DFT results

* KNiRuCl6 (P312): r2SCAN+U+rVV10 unit-cell volume 226.7 Å³, number of atoms in the cell 9
* CuSb2 (#58): SCAN+rVV10 unit cell volume (Z = 2) 134.9 Å³
* FeCrGe (#194): GGA-PBEsol volume of the conventional unit cell (6 atoms) 74.27 Å³
* Ag3AsSe3 (R3c): PET-MAD-S 1.6 (machine-learned potential) unit-cell volume (hexagonal axes) 1006 Å³, number of formula units Z 6, volume per atom 23.95 Å³
* Cu2VO5 (#58): r²SCAN unit cell volume (Z = 4) 414.7 Å³, volume per atom 12.96 Å³
* Cs3Ag3P2 (#166): GGA-PBEsol unit cell volume (hexagonal axes, Z = 3) 727.0 Å³, volume per atom 30.29 Å³
* LuMg2TaN4 (#13): r²SCAN unit cell volume (Z = 2) 178.7 Å³
* Al12CoNi2 (C2/m): r²SCAN volume of the unit cell (Z = 2) 449.3 Å³